Simulation summary

Q: What does PBEsol give for Pb2GeTe2F2 (P-4m2)?
A: The conventional cell volume (7 atoms) is 175.2 Å³.